Computed values

Formula	Space group	Case	Method	Remark	Result
Sn2Au5Sb2	C2/m, monoclinic	(0 1 0) face, 4.4 Å thick film	HSE	doubtful	electronic DOS in a window of about ±0.2 eV centered on the Fermi energy 0.390 states/eV per atom
rutile SnO2	P42/mnm, tetragonal	oxygen divacancy (V_O–V_O)	HSE	-	complex binding energy for (V_O–V_O)^{+2} formed from V_O^{+1} + V_O^{+1} (positive means attraction) 1.60 eV
C20H17NO8S2	P1, triclinic	-	r2SCAN+rVV10	-	C–H nearest-neighbor distance 1.08 Å; O–N nearest-neighbor distance 1.22 Å; nearest-neighbour C–C distance 1.38 Å; C–O nearest-neighbor distance 1.38 Å; O–S nearest-neighbor distance 1.43 Å
PbS	Cmcm, orthorhombic	-	HSE06+SOC	-	undoped thermopower at 600 K with ∇T along a 482 μV/K; undoped thermopower at 900 K with ∇T along a 436 μV/K; intrinsic Seebeck coefficient along the b axis at 600 K -1120 μV/K; intrinsic Seebeck coefficient along the b axis at 900 K -876 μV/K; intrinsic c-axis thermopower at 600 K 297 μV/K; intrinsic c-axis thermopower at 900 K 239 μV/K
Sn2Ge3Si3	Pm, monoclinic	-	r²SCAN	-	E_f 0.09 eV/atom
La4AgAu3	Pmm2	-	r²SCAN	metallic, and in good metals electrons carry most of the heat	bulk/shear modulus ratio 4.70; longitudinal wave speed cL 3.00 km/s; shear wave velocity 1.22 km/s; mean sound velocity vm 1.38 km/s; Debye temperature (ΘD) 136 K; κL,min 0.33 W/m-K
W2Se3Te	P3m1, trigonal	+3% equibiaxial strain in (0001), other strain components zero	optB88-vdW	-	frequency of the lowest Γ-point optical mode (negative values denote imaginary frequencies) 16.33 cm⁻¹
RuCs2Te3O12	R-3m, rhombohedral	-	r²SCAN	-	calculated VBM–CBM gap 0.80 eV